Calculated properties

Within r2SCAN, YCu3Be2 (P6/mmm) (spin-orbit: if heavy) is found to have a phonon-limited resistivity along the most conductive direction at 300 K of 16.30 μΩ-cm, a resistivity anisotropy ρ_max/ρ_min of 1.03, a phonon contribution to the resistivity at 77 K from Ziman's formula with the r2SCAN functional and any spin-orbit coupling (SOC) correction of 3.03 μΩ-cm, a phonon-limited TCR at 300 K (r2SCAN, including any SOC correction) of 0.367 % per K, a r2SCAN Drude scattering time τ of electrons at 300 K, including any SOC correction of 6.3 fs and a r2SCAN plasma energy including any spin-orbit correction of 6.83 eV.